DFT results

With PBEsol, we obtain for tetragonal Ca4 Li2 N1 P1 Se2 (space group I4/mmm) (remark: doubtful: the cell and its end members may not have kept one structure) an excess enthalpy over a mechanical mixture of P4/mmm LiCa$_{2}$NSe and P4/mmm LiCa$_{2}$PSe of -18.75 meV atom⁻¹.